Computed values

DFT (r2SCAN) run on ordered Cd0.5Zn0.5S0.75Se0.25 [#6] finished: mean distance from the Cd site to its 4 nearest neighbours = 2.546 Å